Calculated properties

trigonal calcium metatantalate [#162]
functional: r²SCAN, of the electrons alone, at long wavelengths
real part of the refractive index: 1.992
optical birefringence: 0.332

cubic sodium chlorate
functional: PBEsol
remark: of the electrons alone, at long wavelengths
real part of the refractive index: 1.55
optical birefringence: 0.000
experiment: refractive index 1.515

monoclinic AlCr₂V₃O₁₂ [#12]
functional: HSE06, on the structure from r²SCAN+U, of the electrons alone, at long wavelengths
real part of the refractive index: 2.271
optical birefringence: 0.172

clinopyroxene calcium magnesium disilicate
functional: BLYP
remark: of the electrons alone, at long wavelengths
real part of the refractive index: 1.71
optical birefringence: 0.0406
experiment: refractive index 1.67 (diopside, at 589 nm, single listed index), size of the birefringence 0.031 (diopside, at 589 nm)